formula	space group	system	method	lattice thermal conductivity within one 100 nm grain (a) [W/(m K)]	lattice thermal conductivity within one 100 nm grain (b) [W/(m K)]	lattice thermal conductivity within one 100 nm grain (c) [W/(m K)]
ZnCrO4	Cmcm	temperature: 300 K	r2SCAN meta-GGA	4.6	3.0	2.9
BaB2Se4	Cc	temperature: 300 K	r2SCAN+rVV10	0.63	0.49	1.2